Compound & Space group & Theory & Result \\
\hline
Ag2In & Cmcm & r2SCAN & volume of the unit cell 226.9 Å³; number of atoms in the cell 12; volume per atom 18.91 Å³ \\
KEuCu$_2$Te$_4$ & P4mm & r2SCAN+rVV10 & volume of the unit cell (Z = 1) 214.6 Å³; volume per atom 26.82 Å³ \\